a tetragonal ZrS(001)/monoclinic SrGa4O7(110) Schottky contact was studied in r2SCAN+rVV10 with HSE06 band edges (remark: this method failed a lab check: a barrier's change between two metals on one substrate), where its electron injection barrier equals 0.38 eV and its hole injection barrier equals 3.99 eV. Within r2SCAN+rVV10 with HSE06 band edges, Cr(110) on SiO2(100) (rutile structure) (remark: the interface didn't stay intact) is found to have an electron injection barrier of 3.67 eV. Measurements on Cr on SiO2 (amorphous) find a Schottky barrier for electrons of 3.27 eV (film, 298 K, photoemission). RuZn3 on Si(110) was studied in r2SCAN with HSE06 band edges (remark: this method failed its lab check), where its electron injection barrier equals 0.58 eV and its hole injection barrier equals 0.54 eV. the NiSi2(001)/Si(001) contact was studied in DFT-r2SCAN (remark: an idealized interface; this method failed its lab check), where its electron Schottky barrier height equals 0.22 eV and its hole barrier height equals 0.56 eV. a cubic TiN(100)/cubic AgSbF6(100) Schottky contact was studied in r2SCAN+rVV10 with HSE06 band edges (remark: this method failed a lab check: a barrier's change between two metals on one substrate), where its electron injection barrier equals 0.10 eV and its hole injection barrier equals 3.23 eV. Within r2SCAN with HSE06 band edges, a film of ScAs on 4H-SiC(000-1) (remark: this method failed its lab check) is found to have an electron injection barrier of 2.45 eV and a hole injection barrier of 0.68 eV. Within r2SCAN+rVV10 with HSE06 band edges, Pmmn Cu3Sn(100) on P42/mnm TiO2(101) (remark: this method failed a lab check: a barrier's change between two metals on one substrate) is found to have an electron injection barrier of 0.500 eV and a hole injection barrier of 2.87 eV. a cubic LaRu2(110)/orthorhombic HfGeTe4(010) Schottky contact was studied in r2SCAN+rVV10 with HSE06 band edges (remark: this method failed a lab check: a barrier's change between two metals on one substrate), where its electron injection barrier equals 0.19 eV and its hole injection barrier equals 0.46 eV. Hf5Ge3 on GaN(000-1) was studied in r2SCAN with HSE06 band edges (remark: this method failed its lab check), where its electron injection barrier equals 0.95 eV and its hole injection barrier equals 2.20 eV. 1L SnS2 supported on Rh(100) was studied in r2SCAN+rVV10 with HSE06 band edges (remark: the sheet didn't stay whole; this method failed a lab check: a barrier's change between two contacts, against spectra), where its electron injection barrier equals 0.696 eV and its hole injection barrier equals 1.77 eV. a body-centered cubic Na(100)/hexagonal KSnAs(10-10) Schottky contact was studied in r2SCAN+rVV10 with HSE06 band edges (remark: this method failed a lab check: a barrier's change between two metals on one substrate), where its electron injection barrier equals 0.720 eV and its hole injection barrier equals 0.141 eV. Within r2SCAN with HSE06 band edges, Zr2Si on H-terminated diamond(001) (remark: this method failed its lab check) is found to have an electron injection barrier of 4.00 eV and a hole injection barrier of 1.30 eV. Within r2SCAN with HSE06 band edges, a film of TiCr2 on InAs(110) (remark: this method failed its lab check) is found to have an electron injection barrier of -0.54 eV and a hole injection barrier of 0.79 eV. amorphous Ta0.6La0.4O2.1 on GaN was studied in r2SCAN with hybrid band edges (remark: a learned potential made the glass; this method failed a lab check: barrier for electrons), where its electron tunneling barrier equals 1.699 eV. Within r2SCAN+rVV10 with HSE06 band edges, a rutile-type RuO2(100)/orthorhombic TlF(100) Schottky contact (remark: this method failed a lab check: a barrier's change between two metals on one substrate) is found to have an electron injection barrier of 2.40 eV and a hole injection barrier of 1.10 eV. a monoclinic MoTe2(001)/hexagonal MoSe2(0001) Schottky contact was studied in r2SCAN+rVV10 with HSE06 band edges (remark: this method failed a lab check: a barrier's change between two metals on one substrate), where its electron injection barrier equals 0.781 eV and its hole injection barrier equals 0.621 eV. Within r2SCAN+rVV10 with HSE06 band edges, a hexagonal V2AlC(0001)/rhombohedral MnTiO3(0001) Schottky contact (remark: this method failed a lab check: a barrier's change between two metals on one substrate) is found to have an electron injection barrier of 0.55 eV and a hole injection barrier of 2.81 eV. a tetragonal CuAl2(101)/cubic BeSe(110) Schottky contact was studied in r2SCAN+rVV10 with HSE06 band edges (remark: this method failed a lab check: a barrier's change between two metals on one substrate), where its electron injection barrier equals 1.50 eV and its hole injection barrier equals 1.84 eV. a fcc Ni(111)/trigonal BaMg2P2(10-11) Schottky contact was studied in r2SCAN+rVV10 with HSE06 band edges (remark: this method failed a lab check: a barrier's change between two metals on one substrate), where its electron injection barrier equals 0.156 eV and its hole injection barrier equals 1.60 eV. Within r2SCAN+rVV10 with HSE06 band edges, a tetragonal TiAl(101)/monoclinic Ag2SiS3(001) Schottky contact (remark: this method failed a lab check: a barrier's change between two metals on one substrate) is found to have an electron injection barrier of 0.593 eV and a hole injection barrier of 1.91 eV. a film of Sr5Ge3 on SiGe(100) was studied in r2SCAN with HSE06 band edges, where its electron injection barrier equals 0.277 eV and its hole injection barrier equals 0.757 eV. Within r2SCAN+rVV10 with HSE06 band edges, a cubic TiN(100)/cubic CrN(100) Schottky contact (remark: this method failed a lab check: a barrier's change between two metals on one substrate) is found to have an electron injection barrier of 0.173 eV and a hole injection barrier of 1.45 eV. TaRu on AlSb(001) was studied in r2SCAN with HSE06 band edges (remark: this method failed its lab check), where its electron injection barrier equals 0.98 eV and its hole injection barrier equals 0.59 eV. Within r2SCAN+rVV10 with HSE06 band edges, an orthorhombic Pd2B(110)/tetragonal ScVO4(100) Schottky contact (remark: this method failed a lab check: a barrier's change between two metals on one substrate) is found to have an electron injection barrier of 0.355 eV and a hole injection barrier of 3.78 eV.